formula	space group	case	theory	remark	minimum stable defect charge q [e]
β-Si3N4	P63/m	O on N's site next to O on N's site	DFT-HSE06	some electrons of O_N–O_N(-3) may be the host's own; shallow levels aren't counted	-3